When ZnBeS2 (P-4m2) (-1.5% biaxial strain in the (001) plane) is calculated with r2SCAN meta-GGA, the out-of-plane strain normal to (001) is 1.531 %. We ran r2SCAN meta-GGA on L10 PdMn (P4/mmm) (-0.5% biaxial strain in the (001) plane) and found that its out-of-plane strain normal to (001) is 0.668 %. When Ga4Ta2Sc (I4/mmm) (-0.75% biaxial strain in the (001) plane) is calculated with r2SCAN meta-GGA, the out-of-plane strain normal to (001) is 0.406 %.